Simulation summary

Task: estimate the HSE06 with spin–orbit coupling result for triclinic PdSe6Br2 (P-1, no. 2).
Answer: undoped electrical conductivity over relaxation time at 900 K 0.00067 ×10¹⁸ per Ω m s

Task: estimate the r2SCAN with spin–orbit coupling result for WSb2O6 (P-1).
Answer: intrinsic electrical conductivity in the most conductive direction divided by the relaxation time at 900 K 0.00027 ×10¹⁸ per Ω m s, σ_2/τ (undoped, 900 K) 0.00015 ×10¹⁸ per Ω m s and σ/τ (no doping, third principal direction, T = 900 K) 5.4e-05 ×10¹⁸ per Ω m s

Q: What does HSE06 with spin–orbit coupling give for hexagonal YNb3S6 (P6_3/mcm, no. 193)?
A: The intrinsic electrical conductivity in the a direction divided by the relaxation time at 600 K is 0.0012 ×10¹⁸ per Ω m s, the intrinsic electrical conductivity in the a direction divided by the relaxation time at 900 K is 0.037 ×10¹⁸ per Ω m s, the conductivity-to-relaxation-time ratio (undoped, c direction, 600 K) is 0.0017 ×10¹⁸ per Ω m s and the conductivity-to-relaxation-time ratio (undoped, c direction, 900 K) is 0.043 ×10¹⁸ per Ω m s.

Task: estimate the r2SCAN with spin–orbit coupling result for orthorhombic PbSnS3 (Pnma, no. 62) (remark: The undoped crystal's own electrons and holes change the coefficient by 10 μV/K or more up to 10¹⁸ per cm³ at 900 K, and the second set's often at heavier doping and lower temperature too. Those values hang on the gap, and on giving electrons and holes the same relaxation time. r2SCAN usually makes a gap too narrow. HSE06 gives these bands a gap of 1.56 eV).
Answer: intrinsic electrical conductivity in the a direction divided by the relaxation time at 600 K 8.9e-05 ×10¹⁸ per Ω m s, intrinsic electrical conductivity in the a direction divided by the relaxation time at 900 K 0.0072 ×10¹⁸ per Ω m s, undoped conductivity σ along lattice vector b divided by scattering time τ at 600 K 0.00017 ×10¹⁸ per Ω m s, undoped conductivity σ along lattice vector b divided by scattering time τ at 900 K 0.013 ×10¹⁸ per Ω m s, conductivity-to-relaxation-time ratio (undoped, c direction, 600 K) 9.2e-05 ×10¹⁸ per Ω m s and conductivity-to-relaxation-time ratio (undoped, c direction, 900 K) 0.0069 ×10¹⁸ per Ω m s